Simulation summary

## ScSbS₃ (Pnma)
r²SCAN results
ion-clamped dielectric constant (r²SCAN): 7.97